1. O12Sr3Ta4 in Im-3, neutral Sr vacancy, supercell size: 38 atoms, reference: pure elements: PBEsol formation energy 2.6 eV
2. HfTi3N4 in Pm-3m, neutral Hf vacancy, Hf-rich: r2SCAN formation energy 3.1 eV
3. CNbSnV in P-6m2, neutral Nb vacancy, supercell size: 32 atoms, reference: pure elements: MACE-MPA-0 (machine-learned potential) formation energy 3.2 eV
4. GeTe2Y3 in Immm, neutral Y vacancy (site 2 of 2), supercell size: 30 atoms, reference: pure elements: SOGGA (remark: doubtful: it includes the strain energy of another functional's geometry) formation energy 3.1 eV
5. Hf3PtS4Te4 in P2/m, neutral Te vacancy (site 2 of 2), supercell size: 24 atoms, reference: pure elements: OFR2 (remark: doubtful: it includes the strain energy of another functional's geometry) formation energy 2.6 eV
6. N5Sc8 in R-3m, neutral Sc self-interstitial, 52-atom supercell, Sc-rich conditions: r2SCAN-L (remark: doubtful: it includes the strain energy of another functional's geometry) formation energy 5.0 eV
7. Ba4O6Rh in I4/mmm, neutral O vacancy (next to 2 Rh), supercell size: 33 atoms, reference: pure elements: HSE06 (remark: doubtful: it includes the strain energy of another functional's geometry) formation energy 2.3 eV
8. TlAgHg2S4 in Pmn21, neutral Ag vacancy, Ag-rich: r2SCAN+rVV10 formation energy 1.2 eV